Simulation summary

According to PBEsol, trigonal AsGa2In4Sb5 (P3m1) has a conventional cell volume of 378.1 Å³ and a number of formula units Z of 1.
At the HSE06 level, tetragonal CuPbTi2 (P4/mmm) shows a conventional cell volume of 68.66 Å³ and a number of formula units Z of 1.
According to PET-MAD-S 1.6 (machine-learned potential), monoclinic AsIn2N8PZn4 (Pm) has a conventional cell volume (Z = 1) of 190.9 Å³.
According to r2SCAN+rVV10, orthorhombic BrOTl (Pmmn) has a conventional cell volume (Z = 2) of 137.3 Å³ and a volume per atom of 22.88 Å³.
At the MACE-MPA-0 (machine-learned potential) level, rhombohedral Al2KNbO6 (R3) shows a conventional cell volume (hexagonal axes) of 329.5 Å³ and a number of formula units Z of 3.
At the EAM (force field) level, cubic Cu4Pd3Pt (Im-3m) shows a conventional cell volume of 212.1 Å³, a number of atoms in the cell of 16 and a volume per atom of 13.25 Å³.
At the r2SCAN+rVV10 level, C4H6I2S3 (P21/c) shows a conventional cell volume (Z = 4) of 967.8 Å³.
According to PBEsol, trigonal HgSSn (P3m1) (remark: doubtful: it relaxed to a cell whose proportions differ from the given one's by over 8%) has a conventional cell volume (3 atoms) of 74.48 Å³.
At the r2SCAN level, tetragonal SiTaTi (I4/mmm) shows a conventional cell volume of 186.5 Å³ and a number of formula units Z of 4.
According to PBE, VOF (P21/c) has a conventional cell volume of 134.4 Å³ and a number of atoms in the cell of 12.
At the PET-MAD-S 1.6 (machine-learned potential) level, orthorhombic As3B3Ga2Sb2 (Imm2) shows a conventional cell volume of 376.8 Å³, a number of formula units Z of 2 and a volume per atom of 18.84 Å³.
According to PBE, tetragonal AgCuIn (I4mm) has a conventional cell volume of 105.6 Å³, a number of atoms in the cell of 6 and a volume per atom of 17.60 Å³.
According to r2SCAN, bcc wolfram has a conventional cell volume of 31.45 Å³, a number of atoms in the cell of 2 and a volume per atom of 15.72 Å³.
According to r2SCAN, orthorhombic AsSi3Ta2 (Cmcm) has a conventional cell volume (Z = 4) of 372.0 Å³.
According to PET-OMat-S (machine-learned potential), B1 barium monoselenide has a conventional cell volume of 299.1 Å³ and a number of formula units Z of 4.
At the HSEsol level, Tl24CaZn7Cl40 (I-4m2) shows a conventional cell volume of 3982 Å³ and a number of atoms in the cell of 144.
At the mBEEF level, tetragonal MnSiY (P4/nmm) shows a conventional cell volume (Z = 2) of 110.2 Å³ and a volume per atom of 18.37 Å³.
At the r2SCAN level, Li4RhAu6Si6 (Im-3m) shows a conventional cell volume (34 atoms) of 528.4 Å³.
According to r2SCAN+rVV10, CdPo (F-43m) has a conventional cell volume (Z = 4) of 301.6 Å³.
According to r2SCAN, La2Pd6B (R-3m) has a conventional cell volume (hexagonal axes, Z = 3) of 472.0 Å³.
According to r2SCAN, CaPbO3 (Cmcm) has a conventional cell volume of 266.6 Å³, a number of formula units Z of 4 and a volume per atom of 13.33 Å³.
According to r2SCAN+D4, NH4HPCl3 (P21) has a conventional cell volume (Z = 2) of 315.2 Å³.
At the SCAN level, cubic InPd2Zr (Fm-3m) shows a conventional cell volume (16 atoms) of 282.1 Å³ and a volume per atom of 17.63 Å³.
At the HISS level, orthorhombic Al6Fe3HfTi2 (Imm2) shows a conventional cell volume of 322.2 Å³, a number of formula units Z of 2 and a volume per atom of 13.43 Å³.